Simulation summary

Crystal & Space group & Method & Remark & Maximum magnetic moment on an individual atom [Bohr magnetons] & Volume magnetization μ0M [T] & Magnitude of the spin polarization at the Fermi level [%] & FM stabilisation energy against the most favourable competing order [meV per magnetic atom] \\
\hline
IrCu & R-3m, no. 166 & r2SCAN & the magnetic order is undecided & 0.25 & 0.13 & 9 & 1 \\
RhVS4 & P2_1/m, no. 11 & r²SCAN+rVV10 & - & 1.17 & 0.00 & 0.00 & -4 \\